1. monoclinic CePbI6 (space group C2/c, No. 15): r²SCAN+rVV10 electrons per atom (filled shells, Pb 6s) 2.0, band centre from the valence band top (filled shells, Pb 6s) -6.69 eV, electrons per atom (filled shells, Pb 6p) 1.6, electrons per atom (filled shells, Ce 5d) 2.1, electrons per atom (filled shells, Ce 4f) 1.1, band centre from the valence band top (filled shells, Ce 4f) -0.75 eV
2. orthorhombic Zn2Ho (space group Imma, No. 74): r2SCAN meta-GGA electrons per atom (filled shells, Ho 5d) 2.7, band centre from the Fermi level (filled shells, Ho 5d) -1.97 eV, electrons per atom (filled shells, Zn 3d) 9.9, band centre from the Fermi level (filled shells, Zn 3d) -7.26 eV
3. orthorhombic HgAg2TeBr2 (space group Cmc21, No. 36): r²SCAN+rVV10 electrons per atom (filled shells, Te 5p) 4.6, band centre from the valence band top (filled shells, Te 5p) -2.51 eV, electrons per atom (filled shells, Br 4p) 5.6, band centre from the valence band top (filled shells, Br 4p) -2.62 eV
4. tetragonal AlAgSr6 (space group I4/mmm, No. 139): r2SCAN meta-GGA electrons per atom (filled shells, Ag 4d) 9.9, band centre from the Fermi level (filled shells, Ag 4d) -4.59 eV, electrons per atom (filled shells, Al 3p) 3.3, band centre from the Fermi level (filled shells, Al 3p) -0.88 eV
5. tetragonal Ba4Sb2O (space group I4mm, No. 107): r²SCAN+rVV10 electrons per atom (filled shells, O 2p) 5.3, band centre from the valence band top (filled shells, O 2p) -2.84 eV
6. tetragonal Mg4CaSi2 (space group P42/mnm, No. 136): r2SCAN meta-GGA electrons per atom (filled shells, Si 3p) 4.4, band centre from the Fermi level (filled shells, Si 3p) -2.47 eV
7. Ni3Ir (space group Imm2): r2SCAN meta-GGA electrons per atom (filled shells, Ni 3d) 8.8, band centre from the Fermi level (filled shells, Ni 3d) -2.22 eV, electrons per atom (filled shells, Ir 5d) 8.0, band centre from the Fermi level (filled shells, Ir 5d) -3.83 eV
8. beta-NH4LiSO4 (space group Pna21, No. 33): r2SCAN meta-GGA electrons per atom (filled shells, O 2p) 5.0, band centre from the valence band top (filled shells, O 2p) -2.52 eV
9. LaBiS3 (space group P21/m): r²SCAN+rVV10 electrons per atom (filled shells, S 3p) 4.7, band centre from the valence band top (filled shells, S 3p) -2.27 eV
10. ScMn6Sn2Ge4 (space group P6/mmm): r2SCAN meta-GGA electrons per atom (filled shells, Sn 5p) 2.7, band centre from the Fermi level (filled shells, Sn 5p) -4.05 eV, electrons per atom (filled shells, Ge 4s) 1.5, band centre from the Fermi level (filled shells, Ge 4s) -8.94 eV, electrons per atom (filled shells, Ge 4p) 3.1, band centre from the Fermi level (filled shells, Ge 4p) -3.39 eV
11. AgSnSeF (space group P4/nmm): r2SCAN meta-GGA electrons per atom (filled shells, Se 4p) 4.7, band centre from the valence band top (filled shells, Se 4p) -2.71 eV, electrons per atom (filled shells, F 2p) 5.6, band centre from the valence band top (filled shells, F 2p) -5.75 eV
12. cubic Ba4As2Se (space group Fd-3m, No. 227): r²SCAN+rVV10 electrons per atom (filled shells, Ba 5p) 6.0, band centre from the valence band top (filled shells, Ba 5p) -12.77 eV, electrons per atom (filled shells, As 4s) 1.8, band centre from the valence band top (filled shells, As 4s) -8.28 eV, electrons per atom (filled shells, As 4p) 5.0, band centre from the valence band top (filled shells, As 4p) -0.33 eV
13. hexagonal MoW2Te2Se4 (space group P-6m2, No. 187): r²SCAN+rVV10 electrons per atom (filled shells, Te 5p) 4.0, band centre from the valence band top (filled shells, Te 5p) -3.20 eV, electrons per atom (filled shells, Se 4p) 4.3, band centre from the valence band top (filled shells, Se 4p) -3.92 eV
14. tetragonal LaKS4 (space group P4/nbm, No. 125): r²SCAN+rVV10 electrons per atom (filled shells, K 3p) 6.0, band centre from the valence band top (filled shells, K 3p) -13.52 eV, electrons per atom (filled shells, La 5d) 1.8, electrons per atom (filled shells, La 4f) 0.2, band centre from the valence band top (filled shells, La 4f) -1.74 eV, electrons per atom (filled shells, S 3p) 4.5
15. Nd2Mn3Cu9As7 (space group P-6): r2SCAN meta-GGA electrons per atom (filled shells, As 4s) 1.6, band centre from the Fermi level (filled shells, As 4s) -12.26 eV, electrons per atom (filled shells, As 4p) 4.2, band centre from the Fermi level (filled shells, As 4p) -4.38 eV
16. monoclinic Zn2PdLa8 (space group C2/m, No. 12): r2SCAN meta-GGA electrons per atom (filled shells, La 5d) 2.4, band centre from the Fermi level (filled shells, La 5d) -1.16 eV, electrons per atom (filled shells, La 4f) 0.1, band centre from the Fermi level (filled shells, La 4f) -0.92 eV, electrons per atom (filled shells, Pd 4d) 9.2, band centre from the Fermi level (filled shells, Pd 4d) -3.42 eV
17. Ba3Au3Sn8 (space group C2/m): r2SCAN meta-GGA electrons per atom (filled shells, Ba 5p) 6.0, band centre from the Fermi level (filled shells, Ba 5p) -14.02 eV, electrons per atom (filled shells, Au 5d) 9.7, band centre from the Fermi level (filled shells, Au 5d) -4.77 eV, electrons per atom (filled shells, Sn 5s) 1.6, band centre from the Fermi level (filled shells, Sn 5s) -7.19 eV
18. trigonal UCe2Li6N6 (space group P-31m, No. 162): r2SCAN meta-GGA electrons per atom (filled shells, Ce 5d) 1.6, band centre from the Fermi level (filled shells, Ce 5d) -3.46 eV, electrons per atom (filled shells, Ce 4f) 1.0, band centre from the Fermi level (filled shells, Ce 4f) -1.28 eV, electrons per atom (filled shells, U 6d) 1.9, band centre from the Fermi level (filled shells, U 6d) -3.84 eV
19. rhombohedral CuPd12Fe6 (space group R-3, No. 148): r2SCAN meta-GGA electrons per atom (filled shells, Fe 3d) 6.4, band centre from the Fermi level (filled shells, Fe 3d) -3.57 eV, electrons per atom (filled shells, Pd 4d) 9.3, band centre from the Fermi level (filled shells, Pd 4d) -3.15 eV, electrons per atom (filled shells, Cu 3d) 9.8, band centre from the Fermi level (filled shells, Cu 3d) -2.23 eV
20. triclinic C6H4F8N2P4 (space group P-1, No. 2): r²SCAN+rVV10 electrons per atom (filled shells, C 2p) 2.8, band centre from the valence band top (filled shells, C 2p) -4.22 eV, electrons per atom (filled shells, H 1s) 0.7, band centre from the valence band top (filled shells, H 1s) -5.30 eV, electrons per atom (filled shells, P 3p) 1.7, band centre from the valence band top (filled shells, P 3p) -4.05 eV
21. tetragonal AlIn3La12 (space group P4/mmm, No. 123): r2SCAN meta-GGA electrons per atom (filled shells, In 5p) 2.1, band centre from the Fermi level (filled shells, In 5p) -1.20 eV, electrons per atom (filled shells, Al 3p) 2.1, band centre from the Fermi level (filled shells, Al 3p) -1.18 eV
22. La4BiNS2 (space group Cmcm): r²SCAN+rVV10 electrons per atom (filled shells, Bi 6p) 3.8, band centre from the Fermi level (filled shells, Bi 6p) -2.13 eV, electrons per atom (filled shells, N 2p) 3.8, band centre from the Fermi level (filled shells, N 2p) -2.95 eV, electrons per atom (filled shells, S 3p) 4.5, band centre from the Fermi level (filled shells, S 3p) -4.57 eV
23. hexagonal TaCaGe3 (space group P63/mmc, No. 194): r2SCAN meta-GGA electrons per atom (filled shells, Ta 5d) 4.2, band centre from the Fermi level (filled shells, Ta 5d) -2.67 eV, electrons per atom (filled shells, Ge 4s) 1.4, band centre from the Fermi level (filled shells, Ge 4s) -8.94 eV, electrons per atom (filled shells, Ge 4p) 3.1, band centre from the Fermi level (filled shells, Ge 4p) -3.16 eV
24. monoclinic TaTi2Mg3N6 (space group C2/m, No. 12): r2SCAN meta-GGA electrons per atom (filled shells, Ti 3d) 2.3, band centre from the Fermi level (filled shells, Ti 3d) -4.54 eV, electrons per atom (filled shells, Ta 5d) 2.8, band centre from the Fermi level (filled shells, Ta 5d) -5.59 eV, electrons per atom (filled shells, N 2p) 4.5, band centre from the Fermi level (filled shells, N 2p) -4.58 eV